Calculated properties

Compound; Theory; Remark; Result
P21/c Pd7Se2(10-1) on P42/mnm MgSb2O6(001); r2SCAN+rVV10; this method failed a lab check: work of separation; work of separation 1.66 J/m²
YAg(111) with a Mg(0001) overlayer; r2SCAN+rVV10; -; "work of separation 1.67 J/m²; shortest distance across 2.62 Å; contact potential 0.449 eV"
R-3m RbLaO2(0001) on I4/mmm Bi2O2Se(101); r2SCAN+rVV10; -; "work of separation 0.619 J/m²; shortest distance across 2.79 Å; interface dipole -1.59 eV"
Ag2O(110) with a Bi(01-12) overlayer; r2SCAN+rVV10; this method failed a lab check: work of separation; work of separation 1.06 J/m²